r2SCAN meta-GGA gives intermetallic Fe<sub>2</sub>Rh<sub>5</sub>Ir in I4/mmm an energy above the convex hull of 32 meV per atom, an atomisation energy per atom of 5.56 eV atom⁻¹, a DOS(E<sub>F</sub>) of 0.88 per eV per atom, a γ<sub>band</sub> of 16.64 mJ/(mol K²), a density of 12.58 g/cm3 and a SOC-corrected formation energy of -0.103 eV atom⁻¹.
r2SCAN meta-GGA gives La2GaSi3 in Imm2 an energy above the convex hull of 0.0 meV per atom, an atomisation energy per atom of 4.88 eV atom⁻¹, a DOS(E<sub>F</sub>) of 0.36 per eV per atom, a γ<sub>band</sub> of 5.10 mJ/(mol K²) and a density of 5.39 g/cm3.
r2SCAN meta-GGA gives Zr<sub>6</sub>CrSi<sub>2</sub> (zirconium chromium silicide) in P-62m an energy above the convex hull of 136 meV per atom, an atomisation energy per atom of 5.63 eV atom⁻¹, a DOS(E<sub>F</sub>) of 0.79 per eV per atom, a γ<sub>band</sub> of 16.83 mJ/(mol K²) and a density of 6.07 g/cm3.
r2SCAN meta-GGA gives Fe6Ge5 in C2/m an energy above the convex hull of 103 meV per atom, an atomisation energy per atom of 4.26 eV atom⁻¹, a DOS(E<sub>F</sub>) of 0.42 per eV per atom, a γ<sub>band</sub> of 10.8 mJ/(mol K²) and a density of 8.00 g/cm3.
r2SCAN meta-GGA gives intermetallic Sc<sub>12</sub>MgIn<sub>3</sub> in P4/mmm an energy above the convex hull of 29 meV per atom, an atomisation energy per atom of 3.84 eV atom⁻¹, a DOS(E<sub>F</sub>) of 0.73 per eV per atom, a γ<sub>band</sub> of 27.7 mJ/(mol K²) and a density of 4.02 g/cm3.
r2SCAN meta-GGA predicts that Ti4C3S in P63/mmc has an energy above the convex hull of 11 meV per atom, an atomisation energy per atom of 6.76 eV atom⁻¹, a DOS(E<sub>F</sub>) of 0.20 per eV per atom, a γ<sub>band</sub> of 3.68 mJ/(mol K²) and a density of 4.77 g/cm3.
r2SCAN meta-GGA predicts that intermetallic WNi<sub>2</sub>Rh<sub>2</sub> in C2/m has an energy above the convex hull of 93 meV per atom, an atomisation energy per atom of 5.72 eV atom⁻¹, a DOS(E<sub>F</sub>) of 1.15 per eV per atom, a γ<sub>band</sub> of 13.55 mJ/(mol K²), a density of 13.1 g/cm3 and a SOC-corrected formation energy of -0.085 eV atom⁻¹.
r2SCAN meta-GGA gives CaMgPt2Ge2 in P-3m1 an energy above the convex hull of 0.0 meV per atom, an atomisation energy per atom of 4.65 eV atom⁻¹, a DOS(E<sub>F</sub>) of 0.37 per eV per atom, a γ<sub>band</sub> of 5.16 mJ/(mol K²), a density of 8.82 g/cm3 and a SOC-corrected formation energy of -0.811 eV atom⁻¹.
r2SCAN meta-GGA gives intermetallic Hf<sub>3</sub>In<sub>4</sub> in P4/mbm an energy above the convex hull of 132 meV per atom, an atomisation energy per atom of 4.22 eV atom⁻¹, a DOS(E<sub>F</sub>) of 0.70 per eV per atom, a γ<sub>band</sub> of 11.62 mJ/(mol K²), a density of 10.16 g/cm3 and a SOC-corrected formation energy of -0.127 eV atom⁻¹.
r2SCAN meta-GGA gives Ag<sub>2</sub>CuSbS<sub>4</sub> in I-42m an energy above the convex hull of 33 meV per atom, an atomisation energy per atom of 3.20 eV atom⁻¹, a DOS(E<sub>F</sub>) of 0.004 per eV per atom, a γ<sub>band</sub> of 0.064 mJ/(mol K²), a density of 4.91 g/cm3 and a SOC-corrected formation energy of -0.200 eV atom⁻¹.
r2SCAN meta-GGA gives Pr<sub>3</sub>CoGe<sub>2</sub> (praseodymium cobalt germanide) in Pnma an energy above the convex hull of 59 meV per atom, a DOS(E<sub>F</sub>) of 0.48 per eV per atom, a γ<sub>band</sub> of 6.84 mJ/(mol K²), a density of 6.85 g/cm3 and a total moment (4f moments not included) of 0.07 μB per formula unit.
r2SCAN meta-GGA predicts that In2Ga7Sn in Cmmm has an energy above the convex hull of 129 meV per atom, an atomisation energy per atom of 2.66 eV atom⁻¹, a DOS(E<sub>F</sub>) of 0.39 per eV per atom, a γ<sub>band</sub> of 9.3 mJ/(mol K²), a density of 6.32 g/cm3 and a SOC-corrected formation energy of 0.130 eV atom⁻¹.